formula	symmetry	theory	total magnetic moment per atom [μB/atom]
GaMoO4	I41md, tetragonal	r2SCAN+U+rVV10	0.0
Cr(N2H5)2(SO4)2	P-1, triclinic	r2SCAN+rVV10	0.0